DFT results

Crystal & Space group & Functional & Result \\
\hline
orthorhombic Al5CoPd3Pt & Pmm2 & PBEsol & energy of formation -0.8 eV per atom \\
orthorhombic VSi2O6 & Pbca & r2SCAN+U & site moments (V) 0.78 μB \\